Calculated properties

When Ca3In3Ga8 [Immm] is calculated with r²SCAN, the ħω_p is 4.86 eV, the rms electron group velocity at E_F is 7.82 ×10⁵ m/s, the product of electrical resistivity ρ and carrier mean free path λ is 17.5 ×10⁻¹⁶ Ω m², the lowest plasma frequency ω_p is 3.77 eV, the plasma frequency along the direction where it is highest is 5.48 eV and the product of resistivity and electron mean free path along the most favourable axis is 14.9 ×10⁻¹⁶ Ω m².
We ran r²SCAN on Sr3Sn4Sb [#140] and found that its DOS at E_F with SOC is 0.52 per eV per atom.
When Rb2PbU3O12 [#166] is calculated with r2SCAN shifted to the HSE06 gap, the n_⊥c (λ = 589 nm) is 2.10 and the refractive index n in the crystallographic c direction at λ = 589 nm is 2.18.
We ran r²SCAN on RuIrSi2 [#8] and found that its number of electrons in occupied 4d states per Ru atom is 7.5, its normalized first moment of the occupied Ru 4d projected density of states about E_F is -3.00 eV, its number of electrons in occupied 5d states per Ir atom is 8.1, its normalized first moment of the occupied Ir 5d projected density of states about E_F is -3.96 eV, its number of electrons in occupied 3p states per Si atom is 2.6 and its normalized first moment of the occupied Si 3p projected density of states about E_F is -5.24 eV.
We ran PBEsol+DMFT on Ni2BC [P21/m] and found that its largest persistent d-electron local moment in the paramagnet is 0.058 μB, its instantaneous d-shell moment (maximum over sites) is 1.044 μB and its m*/m_band is 1.237.
We ran r2SCAN+D3(BJ)-ATM on RbKAuAs [#11] and found that its calculated E_g is 1.21 eV.
When phenakite-type beryllium phosphorus nitride (calculated at 600 K) is calculated with r²SCAN, the median mean free path of heat-carrying phonons is 130 nm, the median group velocity of heat-carrying phonons is 6.2 km/s and the median relaxation time of heat-carrying phonons is 15 ps.
When CoNiRu4 [#123] is calculated with GGA-PBEsol, the lowest zone-center optical phonon frequency (negative if imaginary) is 101.4 cm⁻¹.
We ran r2SCAN+SOC on cesium hexafluoroplatinate(IV) (Cs2PtF6) [#225] and found that its valence-band spin-orbit splitting Δ_SO is 0.60 eV, its energy separation of the spin-split valence bands is 0.00 meV, its spin-splitting parameter α of the valence band is 0.00 eV Å, its spin splitting of the conduction band is 0.00 meV and its conduction-band spin-splitting constant α is 0.00 eV Å.
When CsKTcF6 [#163] is calculated with r²SCAN, the hull distance is 42 meV/atom, the energy of cohesion is 4.28 eV per atom and the density is 3.17 g cm⁻³.
When Li2Cd3GeTe3SeS2 [#1] (bands: hse06, direction: fastest, kelvin: 300, field: 100, length: 50) is calculated with ensemble Monte Carlo (on r2SCAN's valleys corrected by HSE06), the maximum of the electron velocity–field curve is 0.99 10⁷ cm/s, the E-field to attain 90% of max. electron velocity is 91 kV/cm, the electron drift velocity reduction from E_peak to 2E_peak is 13 %, the electron v_d (100 kV/cm) is 0.93 10⁷ cm/s, the average energy per electron in an electric field of 100 kV/cm is 0.118 eV and the transient electron drift velocity averaged over the initial 50 nm at 100 kV/cm is 0.94 10⁷ cm/s.
When PtCu2Al [#119] is calculated with HSE06, the lowest zone-center optical phonon frequency (negative if imaginary) is 104.8 cm⁻¹.